DFT results

strained cells' levels (r²SCAN, without spin-orbit coupling) gives chalcopyrite As₂MgSn (temperature: 900, bands: hse06, carriers: electrons, doping: 19) an electron deformation potential of 4.3 eV.
strained cells' levels (r²SCAN, without spin-orbit coupling) predicts that cubic Mg₃Sb₂ (No. 198) (temperature: 300, bands: hse06, carriers: electrons, doping: 19) has an electron deformation potential of 0.9 eV.